Calculated properties

compound; space group; system; method; remark; magnetic moment [μB/atom]
intermetallic Sr2GaAl; R3m, No. 160; -; DFT (r2SCAN); -; 0.00
actinium iron nickel germanide Ac4Fe4NiGe7; Cm, No. 8; -; DFT (r2SCAN); the magnetic order is undecided; 0.66
intermetallic RuNi2Pt2Pd; P4/mmm, No. 123; (001)-plane biaxial strain: +2%; SCAN+rVV10; doubtful; 0.29
As1 Ga1 O6 Ti1; Pnc2, No. 30; -; r2SCAN+rVV10; -; 0.00
Rh5Pt3; P4/mmm; -; DFT (r2SCAN); -; 0.03
indium vanadium selenide InVSe3; P21/m, No. 11; -; DFT (r2SCAN); -; 0.00
CoRhSb2; P-3m1; -; DFT (r2SCAN); -; 0.00
intermetallic Sc2NiGa; Fm-3m, No. 225; -; DFT (r2SCAN); -; 0.00
As4 Be1 Ca1 Si2; I-4, No. 82; -; hybrid DFT (HSE06); -; 0.00
strontium silver tin oxide SrAg2SnO4; Pc, No. 7; -; DFT (r2SCAN); -; 0.00
K2Fe5Ge6O19(OH)3; P3; -; r2SCAN+U; the magnetic order is undecided; 0.13
calcium nickel indium oxide CaNiIn2O5; P2/m, No. 10; -; r2SCAN+U; -; 0.00
intermetallic Zr6NiGa2; P-62m, No. 189; -; DFT (r2SCAN); -; 0.08
Mn8P2Sb5As; Cm; -; DFT (LDA); -; 0.86
cesium dysprosium bismuth selenide CsDyBi2Se5; Pnma, No. 62; -; r2SCAN+rVV10; 4f moments left out; 0.00
Pd8Ga2Te; Imma; -; DFT (r2SCAN); -; 0.00
iron tin boride Fe8Sn2B3; Pmmn, No. 59; -; DFT (r2SCAN); -; 1.41
tantalum nickel boride TaNiB; Cmcm, No. 63; -; DFT (r2SCAN); -; 0.00
Mg2Pd; Fd-3m; -; revTPSS; -; 0.00
intermetallic CoCu; Pmma, No. 51; pressure: 20 GPa; DFT (LDA); -; 0.73
Mo2FeCo3; P63/mmc; -; DFT (r2SCAN); -; 1.30
cesium indium neptunium chloride CsIn2NpCl6; R3, No. 146; -; r2SCAN+U; -; 0.40
calcium bismuth fluoride Ca2BiF; P4/nmm, No. 129; -; r2SCAN+rVV10; -; 0.00
calcium actinium plutonium oxide CaAcPuO6; P-31c, No. 163; -; r2SCAN+U; -; 0.00
cadmium mercury vanadium oxide CdHgVO4; Cm, No. 8; -; DFT (r2SCAN); -; 0.14
palladium copper antimonide PdCu2Sb2; P63/mmc, No. 194; -; r2SCAN+rVV10; -; 0.00
silver indium hafnium oxide Ag3InHfO5; P21/m, No. 11; -; DFT (r2SCAN); -; 0.00
yttrium gallium oxide Y4Ga2O; P21/m, No. 11; -; DFT (r2SCAN); the magnetic order is undecided; 0.05
intermetallic FePt2Ni; Cmmm, No. 65; -; DFT-PBEsol; -; 1.18
intermetallic Pd2CoIn; P4/mmm, No. 123; -; r2SCAN+rVV10; -; 0.49
cobalt nickel silicide Co3NiSi8; P4/mmm, No. 123; -; DFT (r2SCAN); -; 0.00
strontium bismuth telluride Sr9Bi2Te6; P21/c, No. 14; -; r2SCAN+rVV10; -; 0.00